Simulation summary

ZrSiC<sub>2</sub> in P6<sub>3</sub>mc | GGA-PBEsol | unit cell volume: 105.1 Å³ | number of atoms in the cell: 8 | volume per atom: 13.13 Å³
C11H9F3RuS in P-1 | r2SCAN+rVV10 | unit cell volume: 528.5 Å³ | number of atoms in the cell: 50
SrCuCoF<sub>7</sub> in C2/c | r2SCAN+U | unit-cell volume (Z = 4): 553.2 Å³
Li<sub>2</sub>Mo<sub>2</sub>O<sub>5</sub>(SeO<sub>3</sub>)<sub>2</sub> in Pmn2<sub>1</sub> | RPBE | volume of the unit cell (204 atoms): 3019 Å³
Pb<sub>2</sub>MgFeO<sub>4</sub> in Pmmm | MACE-MPA-0 (machine-learned potential) | unit cell volume (Z = 1): 120.4 Å³
SnTiSSe<sub>3</sub> in Pm | r2SCAN+rVV10 | unit-cell volume: 143.1 Å³ | number of formula units Z: 1 | volume per atom: 23.85 Å³
In<sub>2</sub>AlAsSb<sub>2</sub> in Imm2 | PBE+D4 | volume of the unit cell: 368.8 Å³ | number of atoms in the cell: 12 | volume per atom: 30.73 Å³
Li2SiTe3 in Imm2 | PET-OMAD-S+D3(BJ) (machine-learned potential) | unit cell volume: 323.7 Å³ | number of atoms in the cell: 12
CaAuSb in P6<sub>3</sub>mc | GGA-PBEsol | cell volume: 142.3 Å³ | number of atoms in the cell: 6
ordered Ga<sub>0.25</sub>Al<sub>0.75</sub>Sb<sub>0.75</sub>As<sub>0.25</sub> in Pm | GGA-PBEsol | unit cell volume (8 atoms): 219.6 Å³
Zr5CoGa3 in P63/mcm | GGA-PBE | cell volume: 344.7 Å³ | number of formula units Z: 2 | volume per atom: 19.15 Å³
Ca2LaNi in P4mm | r²SCAN | cell volume (4 atoms): 124.1 Å³
LaSc2S4I in P4/mmm | PET-OMAD-S (machine-learned potential) | volume of the conventional unit cell (8 atoms): 239.6 Å³
LaPd<sub>2</sub>Si in R-3m | PET-OMat-S (machine-learned potential) | unit cell volume (hexagonal axes): 244.6 Å³ | number of formula units Z: 3
Sn<sub>4</sub>S<sub>7</sub>Te in R3m | HISS | volume of the unit cell (hexagonal axes): 879.1 Å³ | number of formula units Z: 3
CaMg<sub>2</sub>Au in Pnma | r²SCAN | volume of the unit cell: 377.6 Å³ | number of atoms in the cell: 16 | volume per atom: 23.60 Å³